First-principles data

We ran r²SCAN on Mo15ErC8 (No. 1) (remark: 4f moments left out) and found that its total magnetic moment is 0.00 μB per formula unit. We ran AM05+SOC on AlCrMnW (No. 216) and found that its total magnetic moment is 1.97 μB per formula unit. When AlGaIn2O6 (No. 6) is calculated with r²SCAN, the total magnetic moment is 0.00 μB per formula unit. When Zr2SiN4 (Cmmm) is calculated with r²SCAN, the total magnetic moment is 0.00 μB per formula unit. We ran r2SCAN+U on CoSnB2O6 (No. 148) and found that its total magnetic moment is 3.0 μB per formula unit. We ran r²SCAN on Mn3YBa2O7 (No. 47) (remark: other calculations of this phase find no net moment) and found that its total magnetic moment is 12.94 μB per formula unit. We ran BEEF-vdW on Ni3PdMn (No. 5) (remark: another spin order may be lower) and found that its total magnetic moment is 5.74 μB per formula unit. We ran r²SCAN on SnHgK2 (No. 63) and found that its total magnetic moment is 0.00 μB per formula unit. We ran r²SCAN on Sc2Mg2BaN4 (No. 83) and found that its total magnetic moment is 0.00 μB per formula unit. We ran r2SCAN+U on VTiO4 (No. 6) and found that its total magnetic moment is 1.00 μB per formula unit. When Co3Pt3Ni2 (R3m) is calculated with GGA-PBE (remark: another spin order may be lower), the total magnetic moment is 7.55 μB per formula unit. When TlLuSe2O8 (No. 164) is calculated with r²SCAN, the total magnetic moment is 0.00 μB per formula unit.